First-principles data

TASK run on monoclinic ZrLa2MgO6 (P2_1/c, no. 14), Zr-site Sc (Sc(Zr)), on 1 of 4 sublattice sites finished: net spin magnetisation per cell = 1.001 μB, largest single-site spin moment (m_max) = 0.087 μB
r²SCAN run on hexagonal AlGa2Ni3 (P-6m2, no. 187) finished: magnetic moment per atom = 0.00 μ_B/atom
r²SCAN run on tetragonal Al2GaPtCa (I4mm, no. 107) finished: resistivity–mean free path product along the worst axis = 13.2 ×10⁻¹⁶ Ω m²
r²SCAN run on orthorhombic Ag5IrLa6 (Cmmm, no. 65) finished: abs. cross section per particle volume (small sphere in water, 400–700 nm) = 23 μm²/μm³, abs. cross section per particle volume (small sphere in water, 700–1350 nm) = 8.4 μm²/μm³
HSE06 with spin–orbit coupling run on orthorhombic AuLaBaSeS2 (Cmcm, no. 63), holes in the valence band finished: 600 K Seebeck coefficient when doped to 1e+18 carriers per cubic centimeter = 639 μV K⁻¹, 600 K Seebeck coefficient when doped to 1e+19 carriers per cubic centimeter = 442 μV K⁻¹, 600 K Seebeck coefficient when doped to 1e+20 carriers per cubic centimeter = 257 μV K⁻¹, 600 K Seebeck coefficient when doped to 1e+21 carriers per cubic centimeter = 100 μV K⁻¹
r²SCAN run on monoclinic RuSc5 (C2/m, no. 12) finished: logarithmic volume derivative of the magnetic moment = 0.74, bulk modulus = 65.9 GPa
r²SCAN run on AgSbOS (P21) finished: electron effective mass for density of states calculations = 0.51 m₀, effective density of states in the conduction band at 300 K = 9.2e+18 cm^-3, ΔE to next CB = 0.37 eV, effective mass (holes) = 0.64 m₀, hole DOS mass mdh = 2.1 m₀, NV (300 K) = 7.4e+19 cm^-3
r²SCAN run on tetragonal Al2Ru2CaB (P4/mmm, no. 123) finished: reflectance at 450 nm = 41 %, reflectance at 550 nm = 34 %, reflectance at 633 nm = 39 %, reflectance at 650 nm = 40 %
HSE run on eldfellite-type NaVS2O8 finished: electronic contribution to the dielectric constant = 2.70, refractive index = 1.64, n_max − n_min = 0.112, normal-incidence reflectance below the band gap = 0.059, electronic polarizability αe = 12.8 Å³ per formula unit
r2SCAN+rVV10 run on monoclinic C10H18 (P2_1/c, no. 14) finished: hole effective mass along [100] = 1.8 m₀, m*h,b = 3.4 m₀
SG4 run on TiRh2In (Fm-3m), on the lattice of MgRh2In finished: electronic DOS in a window of about ±0.2 eV centered on the Fermi energy = 0.933 states/eV per atom, mean Fermi velocity ⟨vF⟩ = 2.471 10⁵ m/s
r²SCAN run on rhombohedral Zn(NO3)2 (zinc(II) nitrate) (R-3, no. 148) finished: effective mass of electrons = 9.80 m₀